| Crystal | Symmetry | Theory | Remark | Result |
|---|---|---|---|---|
| amorphous Hf77Si23 oxynitride with 29% N | - | DFT (r2SCAN) | a learned potential made the glass | ε(0) 18.208 |
| LiNpSn2Br8 | P2/m | r2SCAN+U | - | absolute local spin moment on Np including SOC 3.65 Bohr magnetons; total spin mag. moment incl. SO coupling 3.88 μB per formula unit |